Calculated properties

DFT (r2SCAN) predicts that TiFePt2 in I4/mmm has a modulus of the Ti atomic spin moment with SO coupling of 0.44 μB, a modulus of the Fe atomic spin moment with SO coupling of 3.03 μB, a modulus of the Pt atomic spin moment with SO coupling of 0.16 μB and a spin contribution to the total magnetic moment with SOC of 2.67 μB per formula unit.

r2SCAN+rVV10 gives CsUSe2 in R-3m a modulus of the U atomic spin moment with SO coupling of 2.52 μB and a spin contribution to the total magnetic moment with SOC of 2.89 μB per formula unit.

DFT (r2SCAN) predicts that Y8NiAu2 in C2/m has a modulus of the Ni atomic spin moment with SO coupling of 0.56 μB.

r2SCAN+rVV10 gives FeTaSe4 in P2/m a modulus of the Fe atomic spin moment with SO coupling of 3.56 μB and a spin contribution to the total magnetic moment with SOC of 0.11 μB per formula unit.

r2SCAN+rVV10 gives Na2InPuI6 in R3 a modulus of the Pu atomic spin moment with SO coupling of 4.77 μB and a spin contribution to the total magnetic moment with SOC of 4.87 μB per formula unit.

DFT (r2SCAN) gives Ni4IrPd3 in I4/mmm a modulus of the Ni atomic spin moment with SO coupling of 0.97 μB, a modulus of the Ir atomic spin moment with SO coupling of 0.92 μB, a modulus of the Pd atomic spin moment with SO coupling of 0.35 μB and a spin contribution to the total magnetic moment with SOC of 5.53 μB per formula unit.

r2SCAN+rVV10 predicts that Fr3TcO4 in Pmn2_1 has a modulus of the Tc atomic spin moment with SO coupling of 0.89 μB.

DFT (r2SCAN) gives RbPdU2S4 in Cmcm a modulus of the U atomic spin moment with SO coupling of 2.14 μB and a spin contribution to the total magnetic moment with SOC of 4.77 μB per formula unit.

r2SCAN+rVV10 predicts that NaInPaCl6 in P-31c has a modulus of the Pa atomic spin moment with SO coupling of 0.86 μB and a spin contribution to the total magnetic moment with SOC of 0.93 μB per formula unit.

r2SCAN+rVV10 predicts that Cs2RhNp2Se6 in P-1 has a modulus of the Np atomic spin moment with SO coupling of 3.23 μB and a spin contribution to the total magnetic moment with SOC of 6.75 μB per formula unit.

DFT (r2SCAN) predicts that Li3Cr2NpS6 in C2/m has a modulus of the Cr atomic spin moment with SO coupling of 2.78 μB and a modulus of the Np atomic spin moment with SO coupling of 3.30 μB.

DFT (r2SCAN) predicts that Nb6GaSn in Pm-3 has a modulus of the Nb atomic spin moment with SO coupling of 0.15 μB and a spin contribution to the total magnetic moment with SOC of 1.73 μB per formula unit.

r2SCAN+rVV10 predicts that BaAuAmSe3 in Cmcm has a modulus of the Am atomic spin moment with SO coupling of 5.82 μB and a spin contribution to the total magnetic moment with SOC of 5.85 μB per formula unit.

r2SCAN+U predicts that Lu2CuPo2O6(SO4)2 in P-1 has a modulus of the Cu atomic spin moment with SO coupling of 0.70 μB and a spin contribution to the total magnetic moment with SOC of 1.00 μB per formula unit.

DFT (r2SCAN) predicts that CaNpTiO6 in P-31c has a modulus of the Np atomic spin moment with SO coupling of 0.93 μB and a spin contribution to the total magnetic moment with SOC of 0.94 μB per formula unit.

DFT (r2SCAN) gives Th(BH4)3 in Fm-3c a modulus of the Th atomic spin moment with SO coupling of 0.17 μB and a spin contribution to the total magnetic moment with SOC of 0.72 μB per formula unit.